Calculated properties

| crystal | space group | method | result |
|---|---|---|---|
| BaSn2Bi | P4/mmm | r²SCAN+rVV10 | unit cell volume 125.4 Å³; number of formula units Z 1 |
| ZrPd3Ge2Si2 | Pm, no. 6 | SG4 | unit-cell volume 125.7 Å³; number of atoms in the cell 8; volume per atom 15.71 Å³ |
| Sr2HfPbSe6 | P4mm, no. 99 | optPBE-vdW | conventional cell volume 316.8 Å³; number of atoms in the cell 10 |
| Sc2SiSe | I4_1/amd, no. 141 | DFT-HSE06 | unit-cell volume 327.0 Å³; number of formula units Z 4 |